Calculated properties

According to rSCAN, cubic MoIr (No. 221) has a unit cell volume (2 atoms) of 30.63 Å³. According to DFT-LDA, orthorhombic Be2TeSe (No. 65) has a unit cell volume of 318.3 Å³, a number of formula units Z of 4 and a volume per atom of 19.89 Å³. According to DFT (PBEsol), LiAgTa2O6 (R32) has a unit cell volume (hexagonal axes) of 341.7 Å³, a number of formula units Z of 3 and a volume per atom of 11.39 Å³. At the MACE-MPA-0 (machine-learned potential) level, TiWO5 (Pmn21) shows a unit cell volume (Z = 2) of 192.0 Å³. At the DFT (PBE) level, HoPt (Pm-3m) shows a unit cell volume (Z = 1) of 42.08 Å³. At the PET-MAD-S 1.6 (machine-learned potential) level, Sc4RhPd3 (P4/mmm) shows a unit cell volume (8 atoms) of 140.1 Å³. According to DFT (PBEsol), rhombohedral CdMoF6 (No. 148) (remark: doubtful: two programs disagree under PBEsol) has a unit cell volume (hexagonal axes, 24 atoms) of 371.5 Å³. According to DFT (r2SCAN), orthorhombic LuSi (No. 63) has a unit cell volume of 158.6 Å³ and a number of atoms in the cell of 8. According to DFT (PBEsol), orthorhombic CrMo2Pd6Zn3 (No. 65) (remark: not the ground state) has a unit cell volume of 338.3 Å³, a number of formula units Z of 2 and a volume per atom of 14.10 Å³. According to r2SCAN+D3(BJ), triclinic C10H8N2O2Se (No. 2) has a unit cell volume of 466.5 Å³ and a number of formula units Z of 2. At the DFT (r2SCAN) level, triclinic Bi5As11O23 (No. 1) shows a unit cell volume (Z = 1) of 637.7 Å³. According to DFT (r2SCAN), cubic Sn4O (No. 221) has a unit cell volume of 116.3 Å³ and a number of formula units Z of 1. According to DFT (r2SCAN), monoclinic AgSbTe (No. 12) has a unit cell volume (12 atoms) of 354.6 Å³. At the RPBE level, orthorhombic HfSnSi2O8 (No. 71) shows a unit cell volume of 254.5 Å³, a number of formula units Z of 2 and a volume per atom of 10.60 Å³. At the DFT (r2SCAN) level, tetragonal ordered AlAs0.25Sb0.75 (No. 121) shows a unit cell volume (16 atoms) of 442.2 Å³. At the DFT (r2SCAN) level, monoclinic GdVWO6 (No. 4) shows a unit cell volume of 222.7 Å³, a number of formula units Z of 2 and a volume per atom of 12.37 Å³. At the rev-vdW-DF2 level, monoclinic KSb (No. 14) shows a unit cell volume of 604.5 Å³ and a number of atoms in the cell of 16. According to PBE+D3, tetragonal TmAu2 (No. 139) has a unit cell volume of 118.3 Å³ and a number of atoms in the cell of 6. According to SOGGA, K3NaMoWO8 (P3m1) has a unit cell volume of 238.8 Å³ and a number of atoms in the cell of 14. At the hybrid DFT (HSE06) level, tetragonal CuCd2GaSe4 (No. 121) shows a unit cell volume of 407.5 Å³ and a number of atoms in the cell of 16. According to hybrid DFT (HSE06), Ti3TaIn2C2 (P3m1) has a unit cell volume of 119.3 Å³ and a number of atoms in the cell of 8. At the DFT (r2SCAN) level, monoclinic Co5IrCu2Al6 (No. 6) (remark: doubtful) shows a unit cell volume of 179.7 Å³ and a number of formula units Z of 1. According to DFT (PBEsol), Rh4CoAl5 (P4/mmm) has a unit cell volume of 127.8 Å³, a number of formula units Z of 1 and a volume per atom of 12.78 Å³. According to DFT (r2SCAN), triclinic NH4CuAl2(NH3)F8 (No. 1) has a unit cell volume of 182.4 Å³, a number of formula units Z of 1 and a volume per atom of 9.120 Å³. At the DFT (r2SCAN) level, tetragonal Hf4WIn3 (No. 123) shows a unit cell volume (Z = 1) of 167.3 Å³. According to DFT (r2SCAN), NaBO2 (R-3m) has a unit cell volume (hexagonal axes, 12 atoms) of 159.2 Å³. According to DFT (PBE), rhombohedral InTaSe2 (No. 166) has a unit cell volume (hexagonal axes) of 299.0 Å³, a number of atoms in the cell of 12 and a volume per atom of 24.92 Å³. According to r2SCAN+D3(BJ)+SOC, A15 Ta3Sn has a unit cell volume (8 atoms) of 146.3 Å³ and a volume per atom of 18.29 Å³. According to DFT-LDA, monoclinic ordered AlAs0.25P0.75 (No. 6) has a unit cell volume of 169.2 Å³ and a number of atoms in the cell of 8. At the r2SCAN+D3(BJ) level, trigonal CaMg2Bi2 (No. 164) shows a unit cell volume of 148.0 Å³ and a number of atoms in the cell of 5. At the DFT (r2SCAN) level, rhombohedral Co2Cr3RhS8 (No. 166) shows a unit cell volume (hexagonal axes, 42 atoms) of 723.7 Å³. According to r2SCAN+U, cubic MnGa2O4 (No. 227) has a unit cell volume (56 atoms) of 604.2 Å³.